Calculated properties

AM05 run on CuAuSn2Sb2 [P-4m2] finished: enthalpy of mixing ΔH_mix from the F-43m end members AuSnSb and CuSnSb = 9.673 meV atom⁻¹